First-principles data

r2SCAN run on CoNi3Si4V4 in Pmm2, at a pressure of 2 GPa finished: d_max from V to its first coordination shell = 2.980 Å, volume change = -1.057 %